DFT results

crystal & symmetry & system & theory & remark & result \\
\hline
trigonal Ni$_{2}$TeSe$_{6}$ & P$\bar{3}$1m & - & DFT (PBEsol) & - & ΔH$_{f}$ -0.17 eV atom⁻¹ \\
hexagonal WV$_{2}$B$_{6}$ & P6/mmm & - & r2SCAN meta-GGA & - & principal EFG component V$_{zz}$ at the B site 0.24 ×10²¹ V/m²; EFG asymmetry parameter η at the B site 0.70; abs(C$_{Q}$) for B 0.238 MHz; highest zero-field quadrupole resonance frequency of the B nuclei 0.128 MHz \\
orthorhombic Au$_{2}$Ni$_{3}$CoMn$_{2}$N & Fmm2 & - & HSE06 hybrid DFT & - & density of states N(E) averaged over approximately E$_{F}$ ± 0.4 eV 0.235 states/eV per atom; spin polarization around the Fermi energy -9.92 %; highest spin moment of any atom 3.657 μ_B \\
alpha-BiSeO$_{3}$Cl & - & Sb$_{Se}$, on 1 of 4 sublattice sites & r2SCAN meta-GGA & - & computed maximum gap around the Fermi energy 2.643 eV; computed gap between the highest occupied and lowest unoccupied levels 0.807 eV \\
monoclinic gallium niobate & C2/m & - & PET-OMAD-S (machine-learned potential) & without LO-TO splitting & top zone-centre optical mode 893 cm⁻¹ \\
rhombohedral ZnZrPN & R$\bar{3}$m & - & r2SCAN meta-GGA & - & hole eff. mass (ab plane) 0.27 mₑ; c-axis hole mass m$_{h}$,c 0.91 mₑ \\
monoclinic HfSnO$_{3}$ & P2$_{1}$/m & - & r2SCAN meta-GGA & - & lowest ω$_{opt}$(Γ) (< 0 if imaginary) 76.94 cm⁻¹; orientation-averaged phonon thermal conductivity at 300 K 6.678 W/(m K); Tr(κ$_{L}$)/3 at 300 K with zero isotopic mass variance 6.734 W/(m K) \\
CdAu2GeS4 & Pna21 & - & G0W0 with spin-orbit coupling & - & computed bandgap 3.05 eV \\
tetragonal TlPd$_{5}$Sb & P4/mmm & - & PET-OMAD-S (machine-learned potential) & - & C$_{44}$ 64.26 GPa; Poisson's ratio (Hill) 0.358; longitudinal sound speed in the polycrystalline material 4.199 km s⁻¹; polycrystalline transverse sound velocity 1.974 km s⁻¹; Debye temperature (elastic) 256.2 K \\
monoclinic BeKRbI$_{4}$ & P2$_{1}$/m & - & r2SCAN+rVV10 & - & ⟨q$_{Bader}$⟩(Rb) 0.85 e; ⟨q$_{Bader}$⟩(K) 0.84 e; ⟨q$_{Bader}$⟩(Be) 1.62 e; ⟨q$_{Bader}$⟩(I) -0.83 e \\
monoclinic CuRbF$_{4}$ & P2$_{1}$/c & - & r2SCAN meta-GGA & - & volume per atom 15.2 Å^3/atom \\
tetragonal In$_{2}$TeSe$_{4}$ & I4/m & CB electrons & r2SCAN + SOC & - & absolute Seebeck coefficient S(T = 600 K) at doping level N = 1e+18 cm⁻³ -526 μV K⁻¹; absolute Seebeck coefficient S(T = 600 K) at doping level N = 1e+19 cm⁻³ -330 μV K⁻¹; absolute Seebeck coefficient S(T = 600 K) at doping level N = 1e+20 cm⁻³ -154 μV K⁻¹; absolute Seebeck coefficient S(T = 600 K) at doping level N = 1e+21 cm⁻³ -77 μV K⁻¹ \\
trigonal TaTiN & P3m1 & - & r2SCAN meta-GGA & - & elastic constant C$_{11}$ 457 GPa; elastic constant C$_{12}$ 159 GPa; elastic constant C$_{13}$ 134 GPa; elastic constant C$_{33}$ 471 GPa; elastic constant C$_{44}$ 120 GPa; elastic constant C$_{14}$ -46.2 GPa \\
CaTiC & P4/nmm & - & r2SCAN meta-GGA & - & theoretical density 2.64 g/cm^3; energy relative to the most stable decomposition products 34 meV per atom; atomization energy per atom 5.41 eV atom⁻¹; DOS at the Fermi level 0.31 per eV per atom \\
monoclinic Pb$_{4}$PtPd$_{3}$ & Pm & at the lattice parameters of Pd$_{3}$PtSn$_{4}$ & PET-MAD-S 1.6 (machine-learned potential) & - & lowest ω$_{opt}$(Γ) (< 0 if imaginary) 58.73 cm⁻¹ \\
hexagonal Rh$_{3}$Gd$_{7}$ & P6$_{3}$mc & - & r2SCAN meta-GGA & - & minimum Gd–Rh interatomic distance 2.80 Å \\
monoclinic TlPbO$_{5}$As & C2/c & - & r2SCAN meta-GGA & - & energy above hull (E$_{hull}$) 0.0 meV per atom; atomization energy per atom 3.99 eV atom⁻¹; theoretical density 7.88 g/cm^3; formation energy with SOC -1.187 eV atom⁻¹ \\
CuNb13O33 & C2/m & - & r2SCAN + SOC & The undoped crystal's own electrons and holes change the coefficient by 10 μV/K or more up to 10¹⁹ per cm³ at 900 K, and the second set's often at heavier doping and lower temperature too. Those values, of which some even have their sign reversed, hang on the gap, and on giving electrons and holes the same relaxation time. r2SCAN usually makes a gap too narrow. HSE06 gives these bands a gap of 1.95 eV; The holes are so heavy that they may hop rather than move in bands, which the calculation assumes & intrinsic S(600 K) along the σ$_{max}$ axis -609 μV K⁻¹; intrinsic S(900 K) along the σ$_{max}$ axis -431 μV K⁻¹; Seebeck coeff. (intrinsic, 2nd most conductive direction, 600 K) -881 μV K⁻¹; Seebeck coeff. (intrinsic, 2nd most conductive direction, 900 K) -602 μV K⁻¹; S (undoped, third-best conducting axis, 600 K) -1229 μV K⁻¹; S (undoped, third-best conducting axis, 900 K) -882 μV K⁻¹ \\
orthorhombic calcium thioaluminate & Fddd & - & r2SCAN meta-GGA & - & energy above hull (E$_{hull}$) 0.0 meV per atom; atomization energy per atom 4.65 eV atom⁻¹; theoretical density 2.41 g/cm^3 \\
hcp Co & P63/mmc & at 600 K & r2SCAN meta-GGA & metallic, and in good metals electrons carry most of the heat; the lattice part leaves out scattering by electrons, so may be too high & lattice thermal conductivity 9.0 W/(m K); lattice thermal conductivity without isotope scattering 9.0 W/(m K); lattice thermal conductivity κ$_{L}$ for 100 nm grains 8.0 W/(m K); lattice thermal diffusivity 2.3 mm²/s; constant-volume heat capacity 3.82 MJ/(m³ K); anharmonic phonon line width in % of frequency (heat-capacity-weighted average) 3.0 \\
monoclinic strontium molybdate & P2$_{1}$/c & F$_{O}$, Wyck. 4e, frac. coords [0.34, 0.6, 0.01] & HSE06 hybrid DFT & - & (1+/0) donor level above the valence band 4.02 eV; (1+/0) donor level below the conduction band 1.72 eV \\
Ac(OH)2Cl & P21/m & - & r2SCAN meta-GGA & - & electron band mass 0.40 mₑ \\
trigonal ScNiKCl$_{6}$ & P312 & - & r2SCAN+U+rVV10 & - & energy above hull (E$_{hull}$) 18 meV per atom; theoretical density 2.49 g/cm^3 \\
trigonal Zn$_{2}$Rh$_{3}$Sc & P$\bar{3}$m1 & - & r2SCAN meta-GGA & - & reflectance at 450 nm 48 %; reflectance at 550 nm 48 %; reflectance at 633 nm 56 %; reflectance at 650 nm 56 % \\